DFT results

At the r²SCAN+rVV10 level, Mg2Rh (space group #12) shows a cell volume of 100.4 Å³ and a number of atoms in the cell of 6.
According to LDA, TaWCo6 (space group P4/mmm) (remark: doubtful) has a cell volume (8 atoms) of 88.67 Å³.
At the MACE-MPA-0 (machine-learned potential) level, CuGa2S4 (space group #82) shows a unit cell volume of 289.6 Å³, a number of formula units Z of 2 and a volume per atom of 20.68 Å³.
According to r2SCAN, NiRhSn4 (space group #123) has a conventional cell volume of 123.7 Å³ and a number of formula units Z of 1.
According to r²SCAN+rVV10, BiAuS2 (space group #11) has a unit cell volume of 225.8 Å³ and a number of atoms in the cell of 8.
At the PBE level, ordered Ba0.5Ca0.5HfO3 (space group #225) shows a conventional cell volume (40 atoms) of 573.2 Å³ and a volume per atom of 14.33 Å³.
According to PBEsol, Ba3SSe2 (space group #71) has a conventional cell volume (Z = 2) of 407.5 Å³.
At the rVV10 level, USi2 (space group I41/amd) shows a conventional cell volume (Z = 4) of 220.6 Å³ and a volume per atom of 18.38 Å³.
At the HSE06 level, Sc2HfN2 (space group #71) shows a unit cell volume of 138.7 Å³ and a number of formula units Z of 2.
At the PBEsol level, TiRu4Al3 (space group #123) shows a unit cell volume (Z = 1) of 107.3 Å³.
According to SevenNet-l3i5 (machine-learned potential), SrCd2Sb2 (space group #164) has a cell volume of 157.8 Å³, a number of formula units Z of 1 and a volume per atom of 31.57 Å³.
At the r2SCAN level, GdTaC2 (space group R-3m) shows a unit cell volume (hexagonal axes) of 160.6 Å³ and a number of atoms in the cell of 12.
At the GFN1-xTB (tight binding) level, In2Al3NP4 (space group #160) shows a unit cell volume (hexagonal axes, 30 atoms) of 653.0 Å³.
At the MACE-MPA-0 (machine-learned potential) level, WCo2Ni (space group #123) shows a conventional cell volume (4 atoms) of 46.71 Å³.
According to PBEsol, BaSrMg4Sb4 (space group #12) has a cell volume V of 614.2 Å³ and a number of formula units Z of 2.
At the MACE-MPA-0 (machine-learned potential) level, CoNiAl (space group P3m1) shows a conventional cell volume of 35.76 Å³ and a number of atoms in the cell of 3.
At the PET-OMAD-S (machine-learned potential) level, ordered Cs0.5Rb1.5PdC2 (space group #8) shows a cell volume (20 atoms) of 527.9 Å³.
According to WC, LuCu4In (space group #216) has a volume of the unit cell (24 atoms) of 355.8 Å³.
According to r2SCAN, hexagonal WC (space group P-6m2) has a unit cell volume of 20.84 Å³ and a number of atoms in the cell of 2.
At the PET-OMAD-S (machine-learned potential) level, SrMg2N2 (space group #164) shows a volume of the unit cell of 71.22 Å³ and a number of atoms in the cell of 5.
According to rev-vdW-DF2, TaReS2Se2 (space group #187) has a cell volume V of 119.6 Å³ and a number of formula units Z of 1.
At the MACE-MPA-0+D3(BJ) (machine-learned potential) level, Te2Se (space group R3m) shows a conventional cell volume (hexagonal axes) of 262.9 Å³ and a number of atoms in the cell of 9.
At the MACE-MPA-0 (machine-learned potential) level, Pt2RhCu9 (space group #123) shows a unit cell volume (12 atoms) of 154.7 Å³.
According to r2SCAN, ScNb2N3 (space group #12) has a unit cell volume of 260.4 Å³, a number of formula units Z of 4 and a volume per atom of 10.85 Å³.